DFT results

La4Bi3Te (space group P2/c), +0.5% biaxial strain in the (100) plane | r²SCAN | lattice constant a: 8.072 Å | lattice constant b: 9.413 Å | lattice constant c: 8.151 Å | density: 7.462 g/cm³ | mean distance to the nearest neighbour: 3.300 Å | shortest distance from Bi to its first shell of neighbours: 3.288 Å
HgCd2Se2S (space group Imm2) | r²SCAN+rVV10 | bulk modulus: 56 GPa
Cr3N2 (space group R-3c) | r²SCAN | nearest neighbours (Cr–N): 1.97 Å
Rb2LiVO4 (space group Cmc2_1), conduction-band electrons | r²SCAN + SOC (remark: The electrons are so heavy that they may hop rather than move in bands, which the calculation assumes) | Seebeck coefficient at 900 K (doping 1e+18 per cm³): -842 μV/K | Seebeck coefficient at 900 K (doping 1e+19 per cm³): -644 μV/K | Seebeck coefficient at 900 K (doping 1e+20 per cm³): -445 μV/K | Seebeck coefficient at 900 K (doping 1e+21 per cm³): -246 μV/K